Calculated properties

Al2PAs [P-4m2, No. 115]; PET-OMAD-S (machine-learned potential); volume 21.6 A^3/atom
AgInS2 (silver indium disulfide) [R-3m, No. 166], lattice parameters set to NaInS2 values; DFT (r2SCAN); computed E_gap 0.40 eV; vs expt.: unstrained AgInS2 (chalcopyrite, I-42d): band gap = 1.9 eV
rubidium lithium chloride (RbLiCl2) [Cmcm, No. 63]; TASK; computed smallest vertical gap minus fundamental gap at the TASK level 0.00 eV
Co3(BO3)2 (cobalt(II) orthoborate) [Pnnm, No. 58]; r2SCAN+U+rVV10; density 4.70 g/cm³; energy above the convex hull of competing phases 12 meV/atom